Reported measurements

In the laboratory, MnFe2O4 (spinel, Fd-3m, 56 atoms per cell, 298 K) shows a unit cell volume of 617 Å³.
According to lab measurements, CdAl2S4 (spinel, Fd-3m, 56 atoms per cell, metastable high-pressure phase) has a unit cell volume of 1070 Å³.